DFT results

amorphous In0.1429Ga0.1429Zn0.1429O0.5714, nitrogen interstitial by HSE06 (remark: this method failed its lab check; a learned potential made the glass; often metastable) → site-to-site standard deviation of the ε(-1/-2) transition level relative to the valence band maximum 0.43 eV, site-to-site standard deviation of the ε(-2/-3) transition level relative to the valence band maximum 0.37 eV, site-to-site standard deviation of the ε(-1/-3) transition level relative to the valence band maximum 0.33 eV
amorphous Ta0.2857O0.7143, substitutional gadolinium impurity at the tantalum site by HSE06 (remark: this method failed its lab check; a learned potential made the glass) → site-to-site standard deviation of the ε(0/-1) transition level relative to the valence band maximum 0.51 eV, site-to-site standard deviation of the ε(-1/-2) transition level relative to the valence band maximum 0.35 eV, site-to-site standard deviation of the ε(0/-2) transition level relative to the valence band maximum 0.40 eV
amorphous N0.5714Si0.4286, silver interstitial by HSE06 (remark: this method failed its lab check in oxides; a learned potential made the glass; often metastable; the carrier often lies away from the defect) → site-to-site standard deviation of the ε(+2/+1) transition level relative to the valence band maximum 0.13 eV
amorphous La2Hf2O7, F on O's site by HSE06 (remark: this method failed its lab check; a learned potential made the glass; the carrier often lies away from the defect) → site-to-site standard deviation of the ε(+1/0) transition level relative to the valence band maximum 0.28 eV, site-to-site standard deviation of the ε(0/-1) transition level relative to the valence band maximum 0.21 eV, site-to-site standard deviation of the ε(+1/-1) transition level relative to the valence band maximum 0.11 eV
amorphous Nb0.2857O0.7143, substitutional scandium impurity at the niobium site by HSE06 (remark: this method failed its lab check; a learned potential made the glass) → site-to-site standard deviation of the ε(0/-1) transition level relative to the valence band maximum 0.19 eV, site-to-site standard deviation of the ε(-1/-2) transition level relative to the valence band maximum 0.24 eV, site-to-site standard deviation of the ε(0/-2) transition level relative to the valence band maximum 0.14 eV
amorphous Sc0.4O0.6, substitutional hydrogen impurity at the oxygen site by HSE06 (remark: this method failed its lab check; a learned potential made the glass) → site-to-site standard deviation of the ε(+1/0) transition level relative to the valence band maximum 0.14 eV, site-to-site standard deviation of the ε(0/-1) transition level relative to the valence band maximum 0.10 eV, site-to-site standard deviation of the ε(+1/-1) transition level relative to the valence band maximum 0.09 eV
amorphous La2O3, Y on La's site by HSE06 (remark: this method failed its lab check; a learned potential made the glass) → site-to-site standard deviation of the ε(+1/0) transition level relative to the valence band maximum 0.20 eV
amorphous Al0.5N0.5, substitutional gadolinium impurity at the aluminum site by HSE06 (remark: this method failed its lab check in oxides; a learned potential made the glass; the carrier often lies away from the defect) → site-to-site standard deviation of the ε(+1/0) transition level relative to the valence band maximum 0.27 eV, site-to-site standard deviation of the ε(0/-1) transition level relative to the valence band maximum 0.30 eV
amorphous Al0.25Si0.125O0.625, substitutional cobalt impurity at the aluminum site by HSE06 (remark: this method failed its lab check; a learned potential made the glass; HSE06 spreads holes too much in silica) → site-to-site standard deviation of the ε(+1/0) transition level relative to the valence band maximum 0.28 eV, site-to-site standard deviation of the ε(0/-1) transition level relative to the valence band maximum 0.43 eV
amorphous Hf0.1818Si0.1818N0.1818O0.4545, substitutional platinum impurity at the silicon site by HSE06 (remark: this method failed its lab check in oxides; a learned potential made the glass) → site-to-site standard deviation of the ε(+1/0) transition level relative to the valence band maximum 0.73 eV, site-to-site standard deviation of the ε(0/-1) transition level relative to the valence band maximum 0.84 eV, site-to-site standard deviation of the ε(-1/-2) transition level relative to the valence band maximum 0.40 eV, site-to-site standard deviation of the ε(-2/-3) transition level relative to the valence band maximum 0.65 eV, site-to-site standard deviation of the ε(0/-2) transition level relative to the valence band maximum 0.49 eV, site-to-site standard deviation of the ε(-1/-3) transition level relative to the valence band maximum 0.23 eV
amorphous Sn0.3333O0.6667, substitutional bromine impurity at the oxygen site by HSE06 (remark: this method failed its lab check; a learned potential made the glass; only 3 of 6 sites gave a value; often metastable; the carrier often lies away from the defect) → site-to-site standard deviation of the ε(+1/-1) transition level relative to the valence band maximum 0.19 eV